When orthorhombic AuTi3N (Cmcm) is calculated with DFT (PBEsol), the calculated bandgap energy is 0.00 eV. We ran hybrid DFT (HSE06) on tetragonal Li4Si3O8 (I-4) and found that its calculated minimum vertical gap between the valence and conduction bands is 7.24 eV. We ran DFT (PBE) on orthorhombic NbNaB4 (Immm) and found that its shear modulus μ is 152 GPa and its Young's modulus (Y) is 351 GPa. We ran DFT (PBEsol) on ThCr2Si2-type Co2SrSi2 (I4/mmm) and found that its compression modulus is 89 GPa. We ran DFT-LDA on cubic LiH (Fm-3m) and found that its compression modulus is 41 GPa. Measurements on it find a bulk modulus of 31.67 GPa (single crystal, 298 K, natural Li isotopes, adiabatic). We ran DFT (PBEsol) on Sr5Ag4Al (P4/mmm) and found that its density of states within about 0.2 eV of the Fermi energy is 0.814 states/eV per atom. We ran PET-OMAD, anharmonic (SCPH), static frequency at 300 K (on a structure that the potential relaxed and DFT didn't) on Na5LiBi2 (Pmm2) (temperature: 300) and found that its static frequency of the lowest-lying zone-centre optic mode at 300 K by SCPH with a machine-learning interatomic potential is 48 cm⁻¹. When a barrier layer of 6 nm TiN whose Σ5(210) grain boundaries are stuffed with scandium is calculated with PBE with saddles, the log10 lifetime (h) is 3.26, the energy of solution of a Cu atom is 0.803 eV, the copper migration energy is 0.928 eV and the grain-boundary energy γ_GB is 1.66 J/m². When hexagonal DyCsSe2 (P6_3/mmc) is calculated with r2SCAN+rVV10, the ΔH_f is -2.04 eV atom⁻¹. We ran DFT (PBEsol) on Cd2TiSnO6 (R3) and found that its v_L (polycrystal) is 5.755 km/s, its transverse acoustic velocity v_T in polycrystalline form is 2.689 km/s and its Debye temperature Θ_D from the average sound velocity is 389.1 K. We ran vdW-DF-C09 on a nanosheet of rhombohedral ScSbSeTe2 (R3m) (3 layers) and found that its energy of cleavage is 0.76 J/m². When a (100)-oriented tetragonal CuGdAs2 surface (P4/nmm) (5.9 Å film) is calculated with DFT (PBE), the magnetization M is 1.74 μB/atom.